PBEsol gives Br2 Cl2 Cs1 In1 Rb2 [#10] a unit cell volume (Z = 1) of 305.0 Å³.